Calculated properties

[r²SCAN+U] MgAlCrO4 spinel in No. 74: energy of formation = -2.98 eV per atom